| Compound | Space group | Method | Calculated band gap [eV] |
|---|---|---|---|
| BaMo(PO4)2 | P-1 | r²SCAN+U | 1.74 |